compound, symmetry, system, theory, remark, surface energy [J m-2], experiment
wurtzite gallium phosphide, -, "(11-20) slab, 3.8 Å film", DFT-LDA, doubtful: it includes the strain energy of another functional's geometry, 0.8, "GaP (F-43m): surface energy 0.94 J/m² ((110) face, fracture energy, fracture experiments)"
zirconium trisulfide (ZrS3), P21/m, "(101) slab, outermost layer S, subsurface ZrS, S and S", r2SCAN+rVV10, -, 0.5, -
NdNiSi2, Cmcm, "(131) slab, no spin", r2SCAN meta-GGA, -, 1.4, -
AlVN2, P63/mmc, (20-21) slab, r2SCAN meta-GGA, may be polar, 2.7, -
HfHO, P-4m2, (106) slab, r2SCAN meta-GGA, -, 1.2, -
Zr2Pt2GaBi, I-42d, "(110) slab, 6.7 Å film", DFT (PBEsol), -, 1.7, -
Tl2SnTe3, Pnma, (010) slab, r2SCAN meta-GGA, -, 0.2, -
Ca3Cu4Sn4, Immm, (013) slab, r2SCAN meta-GGA, -, 0.8, -
Hf2Zr6C5O4, C2/m, (311) slab, r2SCAN meta-GGA, -, 1.5, -
Na2AgP, Cmcm, (310) slab, r2SCAN+rVV10, -, 0.7, -
SnNbO4, Cmmm, (310) surface, r2SCAN+rVV10, may be polar, 0.8, -
ordered In0.125Ga0.875As, F-43m, (100) slab, r2SCAN meta-GGA, -, 0.9, -
TaMoN2, P-6m2, "(11-20) slab, 4.3 Å film", HSE06 hybrid DFT, doubtful: it includes the strain energy of another functional's geometry, 2.8, -
MoTe2O7, P21/c, (001) surface, r2SCAN meta-GGA, -, 0.3, -
SrZn2, Imma, "(011) slab, outermost layer Sr, subsurface Zn", r2SCAN meta-GGA, -, 0.5, -
Co4GaGe3, R3, (11-23) surface, r2SCAN meta-GGA, -, 1.6, -